Sn3Ni12Te2 in I-4m2, No. 119
functional: DFT-r2SCAN
conventional cell volume (34 atoms): 484.8 Å³

C22H26F6N6O8PtS2 in P-1, No. 2
functional: r2SCAN+rVV10
cell volume: 702.2 Å³
number of formula units Z: 1

dhcp palladium in P6_3/mmc, No. 194
functional: DFT-HSE06
cell volume V (4 atoms): 59.73 Å³

Cd5SSeTe3 in R3m, No. 160
functional: DFT-r2SCAN
cell volume V (hexagonal axes, 30 atoms): 955.6 Å³

Al5P3As2 in R3m, No. 160
functional: BEEF-vdW
unit cell volume (hexagonal axes, 30 atoms): 658.1 Å³

Mo2WTaSi8 in I-4m2, No. 119
functional: CHGNet 0.3.0 (machine-learned potential)
unit-cell volume (24 atoms): 332.9 Å³

antifluorite rubidium sulfide
functional: DFT-r2SCAN
volume of the conventional unit cell: 469.7 Å³
number of formula units Z: 4

Mo3Ta in Cmmm, No. 65
functional: PET-MAD-S 1.6 (machine-learned potential)
unit-cell volume (8 atoms): 130.0 Å³

Pd3Cu3Sn2 in Pmmm
functional: PET-OMat-S (machine-learned potential)
unit cell volume (8 atoms): 123.7 Å³

La4P3Sb in Cmmm
functional: DFT-r2SCAN
volume of the conventional unit cell: 475.8 Å³
number of formula units Z: 2

WK2CsF6 in P2_1/c, No. 14
functional: r2SCAN+U
unit cell volume: 389.8 Å³
number of formula units Z: 2

Ga8Te2Se3S3 in P3m1, No. 156
functional: PBE+D3(BJ)
cell volume: 394.6 Å³
number of formula units Z: 1

CoLaSb in I4_1md, No. 109
functional: DFT-PBEsol
volume of the unit cell (12 atoms): 274.5 Å³

2H-vanadium diselenide
functional: rVV10
unit cell volume: 126.5 Å³
number of atoms in the cell: 6
volume per atom: 21.08 Å³

Bi2NaCl3 in P6/mmm, No. 191
functional: DFT-r2SCAN
volume of the conventional unit cell (Z = 1): 163.3 Å³

NaK2I3 in Immm, No. 71
functional: DFT-r2SCAN
cell volume (Z = 2): 491.4 Å³